r2SCAN meta-GGA run on orthorhombic CuInSb (Fmmm) finished: density of states within about 0.2 eV of the Fermi level = 0.367 states/eV per atom, Drude plasma energy (mean over directions) = 7.054 eV, resistivity times mean free path, ρλ (mean over directions) = 10.75 10⁻¹⁶ Ω m²